Calculated properties

[r2SCAN+rVV10] Fr2NaAcCl6 [Fm-3m]: electron density-of-states effective mass = 0.37 m0, conduction band effective density of states Nc at room temperature = 5.7e+18 per cm³, CB1–CB2 separation = 0.54 eV, effective hole mass = 3.0 m0, DOS effective mass m*_DOS (holes) = 11 m0, effective density of states at the valence band edge at room temperature = 9.4e+20 per cm³
[DFT-r2SCAN] Na2Al2ZrS6 [C2/m]: electron density-of-states effective mass = 5.4 m0, conduction band effective density of states Nc at room temperature = 3.2e+20 per cm³, CB1–CB2 separation = 0.13 eV, effective hole mass = 0.78 m0, DOS effective mass m*_DOS (holes) = 1.7 m0, effective density of states at the valence band edge at room temperature = 5.5e+19 per cm³
[DFT-r2SCAN] Al1 Li4 O6 Ru1 [#5]: electron density-of-states effective mass = 9.3 m0, conduction band effective density of states Nc at room temperature = 7.1e+20 per cm³, spacing of the two lowest conduction bands in the spin channel of the CBM = 0.06 eV, effective hole mass = 6.1 m0, DOS effective mass m*_DOS (holes) = 5.5 m0, effective density of states at the valence band edge at room temperature = 3.2e+20 per cm³
[r2SCAN+U] Sr6Cr2RuO12 [P-1]: electron density-of-states effective mass = 7.9 m0, conduction band effective density of states Nc at room temperature = 5.6e+20 per cm³, spacing of the two lowest conduction bands in the spin channel of the CBM = 0.76 eV, energy separation to the opposite-spin conduction band minimum = 2.06 eV, effective hole mass = 3.4 m0, DOS effective mass m*_DOS (holes) = 2.1 m0
[DFT-r2SCAN] F6 Pt1 Sc1 [#2]: electron density-of-states effective mass = 7.8 m0, conduction band effective density of states Nc at room temperature = 5.5e+20 per cm³, spacing of the two lowest conduction bands in the spin channel of the CBM = 0.04 eV, effective hole mass = 23 m0, DOS effective mass m*_DOS (holes) = 16 m0, effective density of states at the valence band edge at room temperature = 1.5e+21 per cm³
[r2SCAN+rVV10] CsScP2Se2S5 [C2]: electron density-of-states effective mass = 1.1 m0, conduction band effective density of states Nc at room temperature = 3e+19 per cm³, CB1–CB2 separation = 0.42 eV, effective hole mass = 1.8 m0, DOS effective mass m*_DOS (holes) = 1.5 m0, effective density of states at the valence band edge at room temperature = 4.7e+19 per cm³
[DFT-r2SCAN] Cd1 O2 Zn1 [#8]: electron density-of-states effective mass = 0.12 m0, conduction band effective density of states Nc at room temperature = 1.1e+18 per cm³, CB1–CB2 separation = 4.79 eV, effective hole mass = 1.5 m0, DOS effective mass m*_DOS (holes) = 3.9 m0, effective density of states at the valence band edge at room temperature = 2e+20 per cm³
[r2SCAN+U] F5 K2 Na1 O1 V1 [#107]: electron density-of-states effective mass = 13 m0, conduction band effective density of states Nc at room temperature = 1.2e+21 per cm³, spacing of the two lowest conduction bands in the spin channel of the CBM = 0.00 eV, energy separation to the opposite-spin conduction band minimum = 0.78 eV, effective hole mass = 14 m0, DOS effective mass m*_DOS (holes) = 11 m0
[DFT-r2SCAN] BaAg6O4 [Pnna]: electron density-of-states effective mass = 1.4 m0, conduction band effective density of states Nc at room temperature = 4.2e+19 per cm³, CB1–CB2 separation = 0.27 eV, effective hole mass = 2.7 m0, DOS effective mass m*_DOS (holes) = 3.3 m0, effective density of states at the valence band edge at room temperature = 1.5e+20 per cm³
[DFT-r2SCAN] SrAg2F6 [Cmcm]: electron density-of-states effective mass = 24 m0, conduction band effective density of states Nc at room temperature = 3e+21 per cm³, spacing of the two lowest conduction bands in the spin channel of the CBM = 0.00 eV, effective hole mass = 15 m0, DOS effective mass m*_DOS (holes) = 9.9 m0, effective density of states at the valence band edge at room temperature = 7.9e+20 per cm³
[r2SCAN+rVV10] Br1 Ca1 Cl3 Rb2 [#71]: electron density-of-states effective mass = 0.45 m0, conduction band effective density of states Nc at room temperature = 7.6e+18 per cm³, CB1–CB2 separation = 0.41 eV, effective hole mass = 5.7 m0, DOS effective mass m*_DOS (holes) = 8.2 m0, effective density of states at the valence band edge at room temperature = 5.9e+20 per cm³
[DFT-r2SCAN] Ca1 H6 Na1 Y1 [#174]: electron density-of-states effective mass = 3.0 m0, conduction band effective density of states Nc at room temperature = 1.3e+20 per cm³, CB1–CB2 separation = 0.56 eV, effective hole mass = 1.8 m0, DOS effective mass m*_DOS (holes) = 4.6 m0, effective density of states at the valence band edge at room temperature = 2.5e+20 per cm³
[r2SCAN+rVV10] Cl6 Hg1 Sr1 [#2]: electron density-of-states effective mass = 8.0 m0, conduction band effective density of states Nc at room temperature = 5.6e+20 per cm³, CB1–CB2 separation = 1.19 eV, effective hole mass = 1.6 m0, DOS effective mass m*_DOS (holes) = 2.9 m0, effective density of states at the valence band edge at room temperature = 1.2e+20 per cm³
[DFT-r2SCAN] Eu2CuO4 [I4/mmm]: electron density-of-states effective mass = 2.7 m0, conduction band effective density of states Nc at room temperature = 1.1e+20 per cm³, spacing of the two lowest conduction bands in the spin channel of the CBM = 0.22 eV, effective hole mass = 2.8 m0, DOS effective mass m*_DOS (holes) = 5.1 m0, effective density of states at the valence band edge at room temperature = 2.9e+20 per cm³
[r2SCAN+U] Fe3 O14 P4 Sr1 [#14]: electron density-of-states effective mass = 16 m0, conduction band effective density of states Nc at room temperature = 1.7e+21 per cm³, spacing of the two lowest conduction bands in the spin channel of the CBM = 0.19 eV, effective hole mass = 44 m0, DOS effective mass m*_DOS (holes) = 18 m0, effective density of states at the valence band edge at room temperature = 1.9e+21 per cm³
[DFT-r2SCAN] Ce1 Li2 Np1 Se4 [#10]: electron density-of-states effective mass = 0.46 m0, conduction band effective density of states Nc at room temperature = 8e+18 per cm³, spacing of the two lowest conduction bands in the spin channel of the CBM = 0.03 eV, energy separation to the opposite-spin conduction band minimum = 0.42 eV, DOS effective mass m*_DOS (holes) = 16 m0, effective density of states at the valence band edge at room temperature = 1.6e+21 per cm³
[DFT-r2SCAN] Ba2RhNbO6 [Fm-3m]: electron density-of-states effective mass = 3.9 m0, conduction band effective density of states Nc at room temperature = 1.9e+20 per cm³, CB1–CB2 separation = 0.00 eV, effective hole mass = 2.4 m0, DOS effective mass m*_DOS (holes) = 12 m0, effective density of states at the valence band edge at room temperature = 1e+21 per cm³
[r2SCAN+rVV10] Au1 Ba1 Bi1 Sr1 [#216]: electron density-of-states effective mass = 0.94 m0, conduction band effective density of states Nc at room temperature = 2.3e+19 per cm³, CB1–CB2 separation = 0.93 eV, effective hole mass = 0.27 m0, DOS effective mass m*_DOS (holes) = 1.4 m0, effective density of states at the valence band edge at room temperature = 4.3e+19 per cm³
[DFT-r2SCAN] Bi1 Gd1 O3 [#148]: electron density-of-states effective mass = 0.89 m0, conduction band effective density of states Nc at room temperature = 2.1e+19 per cm³, spacing of the two lowest conduction bands in the spin channel of the CBM = 1.01 eV, effective hole mass = 2.7 m0, DOS effective mass m*_DOS (holes) = 3.8 m0, effective density of states at the valence band edge at room temperature = 1.8e+20 per cm³
[r2SCAN+U] Co1 O4 Ta1 [#13]: electron density-of-states effective mass = 5.9 m0, conduction band effective density of states Nc at room temperature = 3.6e+20 per cm³, CB1–CB2 separation = 0.00 eV, effective hole mass = 2.2 m0, DOS effective mass m*_DOS (holes) = 2.2 m0, effective density of states at the valence band edge at room temperature = 8.2e+19 per cm³
[r2SCAN+U] YMn2PaO8 [C2]: electron density-of-states effective mass = 1.9 m0, conduction band effective density of states Nc at room temperature = 6.4e+19 per cm³, spacing of the two lowest conduction bands in the spin channel of the CBM = 0.24 eV, energy separation to the opposite-spin conduction band minimum = 1.18 eV, effective hole mass = 3.2 m0, DOS effective mass m*_DOS (holes) = 2.9 m0
[DFT-r2SCAN] K3 N3 W1 [#63]: electron density-of-states effective mass = 0.97 m0, conduction band effective density of states Nc at room temperature = 2.4e+19 per cm³, CB1–CB2 separation = 0.87 eV, effective hole mass = 4.9 m0, DOS effective mass m*_DOS (holes) = 8.4 m0, effective density of states at the valence band edge at room temperature = 6.1e+20 per cm³
[r2SCAN+rVV10] Rb6InP3 [P1]: electron density-of-states effective mass = 0.25 m0, conduction band effective density of states Nc at room temperature = 3.1e+18 per cm³, CB1–CB2 separation = 0.54 eV, effective hole mass = 12 m0, DOS effective mass m*_DOS (holes) = 8.9 m0, effective density of states at the valence band edge at room temperature = 6.6e+20 per cm³
[r2SCAN+rVV10] Cs1 Se2 Tb1 Te1 Zn1 [#63]: electron density-of-states effective mass = 0.77 m0, conduction band effective density of states Nc at room temperature = 1.7e+19 per cm³, CB1–CB2 separation = 0.26 eV, effective hole mass = 0.48 m0, DOS effective mass m*_DOS (holes) = 0.82 m0, effective density of states at the valence band edge at room temperature = 1.9e+19 per cm³